Simulation summary

AgZnRuF6 (silver zinc ruthenium fluoride) (P-31c); r2SCAN; calculated least direct gap: 0.81 eV
La3Ga5O12 (lanthanum gallium oxide) (Ia-3d); HSE06; calculated least direct gap: 4.77 eV; calculated band gap with spin-orbit coupling: 4.76 eV
Fr6BaCl8 (Fm-3m); HSE06; calculated least direct gap: 5.71 eV; calculated band gap with spin-orbit coupling: 5.53 eV; calculated least direct gap with spin-orbit coupling: 5.53 eV
C5H8N2O3 (P21); r2SCAN+rVV10; calculated least direct gap: 4.83 eV